Simulation summary

r²SCAN+D3(BJ) run on ZnAsS3 [C2/m] finished: volume of the conventional unit cell (Z = 4) = 413.3 Å³
r2SCAN run on Ti4C3As [C2/m] finished: cell volume V (16 atoms) = 188.1 Å³
r2SCAN run on LaPd2O4 [I4_1/a] finished: unit cell volume (28 atoms) = 363.2 Å³, volume per atom = 12.97 Å³
r2SCAN run on PdAuSn2 [P-3m1] finished: volume of the unit cell = 85.21 Å³, number of formula units Z = 1
MS2 run on CaF2-type platinum dialuminide finished: volume of the unit cell (Z = 4) = 206.0 Å³
r2SCAN run on anatase-type tin dioxide [I4_1/amd] finished: cell volume V = 163.2 Å³, number of formula units Z = 4, volume per atom = 13.60 Å³
PBEsol run on Al4BP5 [R3m] finished: unit cell volume (hexagonal axes) = 561.2 Å³, number of formula units Z = 3
PBE run on MgAg2SiO4 [P-3m1] finished: volume of the unit cell = 112.1 Å³, number of atoms in the cell = 8, volume per atom = 14.01 Å³
r2SCAN run on ZrTiN [Pmmn] finished: unit-cell volume (Z = 2) = 86.70 Å³
PBEsol run on WMo [Cmmm] finished: volume of the unit cell = 186.2 Å³, number of formula units Z = 6
r2SCAN run on NaBiO2 [C2/c] finished: conventional cell volume (16 atoms) = 248.3 Å³, volume per atom = 15.52 Å³
r²SCAN+D3(BJ) run on SrBi2O4 [C2/m] finished: volume of the conventional unit cell = 500.4 Å³, number of atoms in the cell = 28